Computed values

Q: What does r2SCAN give for monoclinic Ni4ZnSn [C2/m]?
A: The Ni–Ni nearest-neighbor distance is 2.48 Å, the NN Ni–Zn separation is 2.53 Å and the NN Ni–Sn separation is 2.60 Å.

Q: What does PBEsol give for cubic LaFeO3 [Pm-3m]?
A: The total magnetic moment per atom is 0.54 μ_B/atom.
In experiments on LaFeO3 (orthorhombic perovskite, Pnma), the saturation moment per atom is 0.0088 μB (single crystal, in a saturating field, weak ferromagnetic moment of canted antiferromagnet).

Task: estimate the r2SCAN result for Fe2VGe [Fm-3m].
Answer: logarithmic derivative of the magnetic moment with respect to volume 2.36 and bulk modulus B 181 GPa

Q: What does r2SCAN give for rhombohedral TlLa(SO4)2 [R-3m]?
A: The Bader partial charge averaged over Tl sites is 0.90 e, the Bader partial charge averaged over La sites is 2.33 e, the Bader partial charge averaged over S sites is 4.07 e and the Bader partial charge averaged over O sites is -1.42 e.

Q: What does r2SCAN give for monoclinic Ti2Ni3Pt4 [C2/m]?
A: The formation energy per atom is -0.66 eV atom⁻¹.

Task: estimate the r2SCAN+D4 result for cubic LiGa4GeSb3 [P-43m].
Answer: ρ 5.41 g/cm^3 and E_compound − E_competing phases 0 meV atom⁻¹

Task: estimate the r2SCAN result for orthorhombic CeNiGe2 [Cmcm].
Answer: intraband plasma frequency 2.90 eV, Fermi velocity vF (rms) 2.91 ×10⁵ m/s, λ × ρ0 19.0 ×10⁻¹⁶ Ω m², smallest principal plasma frequency 2.74 eV, largest intraband plasma frequency 3.00 eV and ρ × λ (best axis) 17.8 ×10⁻¹⁶ Ω m²

Q: What does r2SCAN+rVV10 give for orthorhombic K2LaBr5 [Pnma]?
A: The calculated Eg is 4.08 eV.

Task: estimate the r2SCAN result for tetragonal Y2NiCu3Ge4 [P-4m2].
Answer: interband ε2 at 3 eV 13 and interband ε2 at 5 eV 11

Q: What does r2SCAN give for BaAuO2 [C2/m]?
A: The shear elastic modulus is 26.4 GPa, the elastic modulus (E) is 71.4 GPa, the Poisson's ratio is 0.36, the ρ is 8.42 g/cm^3, the bulk modulus B is 81.2 GPa and the Ranganathan–Ostoja-Starzewski anisotropy index is 1.4.

Q: What does MACE-MPA-0 (machine-learned potential) give for tetragonal KLiSeO4 [I-4m2]?
A: The Γ-point frequency of the computational cell's topmost phonon branch is 785.6 cm^-1 and the energy relative to the F-43m ordering is 552.2 meV atom⁻¹.

Task: estimate the r2SCAN+rVV10 result for triclinic AgC2S2O6F6 [P-1].
Answer: shear elastic modulus 7.1 GPa, elastic modulus (E) 18.8 GPa, Poisson's ratio 0.32, ρ 3.02 g/cm^3, bulk modulus B 16.7 GPa and Ranganathan–Ostoja-Starzewski anisotropy index 3.4

Task: estimate the r2SCAN result for Nb4W3Mn [P4/mmm].
Answer: Bader partial charge averaged over Nb sites 0.64 e, Bader partial charge averaged over W sites -0.72 e and Bader partial charge averaged over Mn sites -0.42 e

Q: What does r2SCAN+U+rVV10 give for monoclinic Mn5(TeO3)4Cl2 [P21/c]?
A: The principal component of the electric field gradient at the chlorine site is -4.42 ×10²¹ V/m², the EFG asymmetry parameter η at the Cl site is 0.87, the Cl quadrupolar coupling magnitude is 8.73 MHz and the highest zero-field quadrupole resonance frequency of the Cl nuclei is 4.89 MHz.

Q: What does PBEsol give for orthorhombic W3Nb [Pmm2]?
A: The incompressibility is 278 GPa.

Task: estimate the MACE-MPA-0 (machine-learned potential) result for hexagonal Mo4InB2P [P-6m2].
Answer: lowest zone-center optical phonon frequency (negative if imaginary) 67.15 cm^-1

Task: estimate the a fit to the RPA's screening (on r2SCAN's bands) result for zincblende ZnO.
Answer: inverse range of the dielectric screening 1.39 Å⁻¹

Task: estimate the r2SCAN result for monoclinic La3Ag4Al2 [C2/m].
Answer: La 5d PDOS per atom integrated over occupied states 2.2, EF-referenced center of mass of the occupied La 5d partial DOS -2.00 eV, La 4f PDOS per atom integrated over occupied states 0.2, EF-referenced center of mass of the occupied La 4f partial DOS -1.51 eV, Ag 4d PDOS per atom integrated over occupied states 9.7 and EF-referenced center of mass of the occupied Ag 4d partial DOS -5.18 eV

Q: What does r2SCAN+rVV10 give for Ba3SnS [Cmcm]?
A: The calculated Eg is 0.00 eV.

Task: estimate the r2SCAN result for monoclinic Ag8AuZn2 [C2/m].
Answer: Ag–Ag nearest-neighbor distance 2.83 Å, NN Ag–Zn separation 2.84 Å and NN Au–Zn separation 2.85 Å

Task: estimate the r2SCAN+U result for rhombohedral SrLa3Mn3CrO12 [R3].
Answer: average QTAIM atomic volume of Sr 15.3 Å³, average QTAIM atomic volume of La 17.2 Å³, average QTAIM atomic volume of Mn 7.0 Å³, average QTAIM atomic volume of Cr 7.3 Å³ and average QTAIM atomic volume of O 11.6 Å³

Task: estimate the r2SCAN result for monoclinic YbGe(PO4)2 [C2/c].
Answer: NN P–O separation 1.51 Å, NN Ge–O separation 1.83 Å and NN Yb–O separation 2.47 Å

Q: What does HSE06 give for orthorhombic Ir3Co4 [Imm2] (remark: not the ground state)?
A: The calculated Eg is 0.00 eV.

Q: What does r2SCAN+rVV10 give for trigonal Ca2AsP [P3m1]?
A: The formation energy per atom is -1.25 eV atom⁻¹.

Task: estimate the r2SCAN with HSE06 band edges result for a Cu vacancy (V_Cu) in 3R beta-CuSCN (in equilibrium with the phases into which the crystal would decompose) (remark: further charges may be stable).
Answer: defect formation energy E^f for a mid-gap Fermi level -0.93 eV

Q: What does r2SCAN with HSE06 band edges give for an O vacancy (V_O) in orthorhombic Zn2BeO3 [Imm2] (site 2b at 0 0.5 0.3) (remark: further charges may be stable)?
A: The E_ZPL (hole capture, initial charge +1) is 2.04 eV, the Franck-Condon shift dFC for capture of a hole by a center of charge +1 is 1.34 eV, the average vibrational quantum for hole capture by a center of charge +1 is 39 meV, the Huang–Rhys factor S (lower bound, hole capture, q = +1) is 34.2, the classical barrier ΔEb for non-radiative hole capture in the +1 charge state is 0.09 eV and the vertical emission energy for radiative hole capture by the +1 state is 0.70 eV.

Task: estimate the r2SCAN+rVV10 shifted to the HSE06 gap result for monoclinic C16H14N4O6 [C2/c].
Answer: calculated onset–gap separation (E_onset − E_gap) 0.07 eV, lowest photon energy with direct absorption coefficient α_dir ≥ 10 μm⁻¹ 2.51 eV, direct optical absorption coefficient α at λ = 589 nm 0.00 per μm and η_max of an ideal 0.5 μm thick solar cell (direct transitions only) 11.6 %

Q: What does r2SCAN+rVV10 give for orthorhombic Na2AgSb [Cmcm]?
A: The heat capacity per unit mass at constant volume and 298 K is 0.351 J/g·K.

Q: What does r2SCAN shifted to the HSE06 gap give for Ba3In2MoO9 [P-3m1]?
A: The n∞ is 2.15, the ion-clamped dielectric constant is 4.63, the n at 589 nm is 2.23, the optical anisotropy Δn in the long-wavelength limit is 0.007, the birefringence at 589 nm is 0.008 and the Vd is 17.

Q: What does r2SCAN give for tetragonal YbPd2Ge2 [I4/mmm]?
A: The volume is 18.3 A^3/atom.

Q: What does r2SCAN give for cubic Mg2GeSe4 [Fd-3m] (remark: without LO-TO splitting)?
A: The highest phonon wavenumber at q = 0 (without LO–TO splitting) is 317 cm^-1.

Q: What does PBEsol give for Co2NiPt3Si6 [Pm]?
A: The volume is 12.7 A^3/atom.